DFT results

compound  space group  case  method  result
GdBi₅MnGe₅Te₁₅  Cm  (2 0 3) surface plane  r2SCAN+rVV10  E_surf 0.42 J/m²
Pd₃Ag  Imm2  -  r2SCAN  CIELAB lightness L* 82; a* coordinate in CIELAB color space 1; yellowness (b*) 3; CIELAB chroma C* 3
TiNbFe₄  F4̄3m  (1 0 0) surface plane, a half layer of Ti termination above 2 Fe  r2SCAN  workfunction 4.04 eV
CsMnIn₂Br₅  I4/mcm  -  r2SCAN + SOC  magnetocrystalline anisotropy constant -0.052 MJ/m³; magnetocrystalline anisotropy energy -0.097 meV per magnetic atom